Compound & Symmetry & Case & measured & Method & Remark & Result \\
\hline
Zr$_{2}$NiRuSb$_{2}$ & #122 & - & - & DFT-r2SCAN & - & field gradient Vzz (Zr) 3.41 ×10²¹ V/m²; field gradient's asymmetry (Zr) 0.84; quadrupole coupling size (Zr) 14.5 MHz; highest NQR line (Zr) 3.94 MHz; field gradient Vzz (Ni) -0.28 ×10²¹ V/m²; field gradient's asymmetry (Ni) 0.00 \\
C-type Y$_{2}$O$_{3}$ & - & complex formed by a Hf dopant on an Y site and an interstitial H atom & - & DFT-HSE06 & at or just beyond a band edge in HSE06 & transition level above valence band (-1/-2) 5.80 eV; transition level below conduction band (-1/-2) -0.14 eV \\
SnZn3Se2Te2 & Amm2 & - & - & DFT-r2SCAN & - & lowest optical phonon at the zone centre (negative if imaginary) 32.97 cm⁻¹; mean electronic relative permittivity 9.604; long-wavelength refractive index (mean over directions) 3.099 \\
K$_{3}$P$_{11}$ & #60 & - & - & r²SCAN+rVV10 & - & electron mass (along a) 1.1 m_e; electron mass (along b) 1.3 m_e; electron mass (along c) 1.5 m_e \\
TaNbMo$_{10}$ & #12 & - & - & MS-B86bl & - & density of states within about 0.4 eV of the Fermi level 0.524 states/eV per atom \\
Cu & Fm-3m & - & bulk modulus = 139 GPa (extrapolated to 0 K) & revPBE & - & bulk modulus 129 GPa \\
C$_{13}$H$_{13}$N$_{3}$OS & #4 & - & - & r²SCAN+rVV10 & - & bulk modulus 17 GPa \\
NaCd$_{2}$AlSe$_{3}$S & #8 & - & - & DFT-r2SCAN & - & mean electronic relative permittivity 5.113; long-wavelength refractive index (mean over directions) 2.261 \\
ScBeB & #194 & - & - & DFT-PBEsol & - & shear modulus 112 GPa; Young's modulus 265 GPa \\
Al$_{3.5}$Ru$_{0.5}$C$_{3}$ & #166 & random substitutional alloy & - & DFT-HSE06 & - & calculated band gap 0.61 eV \\
chalcopyrite InGaP$_{2}$ & - & - & - & DFT-r2SCAN & signs depend on the cell's orientation & electrons' part of the Pockels coefficient (r63) -2.53 pm/V; electrons' part of the Pockels coefficient (r41) -2.57 pm/V \\
K$_{3}$Mn(CO$_{3}$)(PO$_{4}$) & #11 & - & - & r²SCAN+U & - & energy above hull 0.0 meV/atom; density 2.90 g/cm³ \\
La$_{4}$AgO$_{7}$ & #12 & - & - & DFT-r2SCAN & - & energy of formation -3.12 eV/atom \\
Mg3La4Co2 & P2/m & (110) surface, 9.9 Å film & - & DFT-HSE06 & - & calculated band gap 0.00 eV \\
Ca$_{4}$PtAu & #15 & - & - & DFT-r2SCAN & - & states at the Fermi level 0.52 per eV per atom \\
NaRuMo$_{2}$O$_{8}$ & #12 & - & - & r²SCAN+U & - & mean Bader charge (Na) 0.90 e; mean Bader charge (Ru) 1.77 e; mean Bader charge (Mo) 2.72 e; mean Bader charge (O) -1.01 e \\
Cmcm FeAl$_{6}$(100) deposited on Pna2$_{1}$ lithium triborate (100) & - & - & - & r²SCAN+rVV10 & this method failed a lab check: work of separation & work of separation 0.732 J/m² \\
Ti2WMoS2Se6 & Pmm2 & - & - & rVV10 & - & lowest optical phonon at the zone centre (negative if imaginary) 20.02 cm⁻¹ \\
KBaHfWO6 & F-43m & - & - & DFT-r2SCAN & - & density 7.88 g/cm³; energy above competing phases 44 meV/atom; cohesive energy 6.39 eV/atom; states at Fermi level 0.22 per eV per atom \\
K$_{3}$HSe$_{2}$O$_{8}$ & #15 & conduction electrons & - & r²SCAN + spin-orbit coupling & - & Seebeck coefficient at 900 K (doping 1e+18 per cm³) -573 μV/K; Seebeck coefficient at 900 K (doping 1e+19 per cm³) -376 μV/K; Seebeck coefficient at 900 K (doping 1e+20 per cm³) -189 μV/K; Seebeck coefficient at 900 K (doping 1e+21 per cm³) -48 μV/K \\
SrHf0.5Ti0.5O3/KTaO3 on SrHf0.5Ti0.5O3(001) & - & - & - & a dielectric-dependent hybrid + spin-orbit coupling & this method failed a lab check: barrier for electrons & electron barrier from the first layer into the second -0.838 eV \\
C$_{7}$H$_{7}$NO & #14 & - & - & r²SCAN+rVV10 & - & field gradient Vzz (O) -15.1 ×10²¹ V/m²; field gradient's asymmetry (O) 0.04; quadrupole coupling size (O) 9.33 MHz; highest NQR line (O) 2.80 MHz; field gradient Vzz (N) -3.85 ×10²¹ V/m²; field gradient's asymmetry (N) 0.30 \\
SbO(AsO$_{4}$) & #19 & p-type carriers & - & HSE06 + spin-orbit coupling & The holes are so heavy that they may hop rather than move in bands, which the calculation assumes & Seebeck coefficient at 300 K (doping 1e+18 per cm³) 762 μV/K; Seebeck coefficient at 300 K (doping 1e+19 per cm³) 563 μV/K; Seebeck coefficient at 300 K (doping 1e+20 per cm³) 365 μV/K; Seebeck coefficient at 300 K (doping 1e+21 per cm³) 162 μV/K \\
HfTa$_{2}$Pt$_{2}$S$_{10}$ & #12 & +0.75% (100) biaxial strain & - & r²SCAN+D3(BJ) & - & lowest optical phonon at the zone centre (negative if imaginary) 44.56 cm⁻¹ \\